First-principles data

DFT (r2SCAN) predicts that a (101̄7)-oriented BaB₂O₄ surface (R3̄c) (O termination above O (out of BO), B, BaO₂, B (out of BO) and 2 O) has a computed gap at face of 3.97 eV.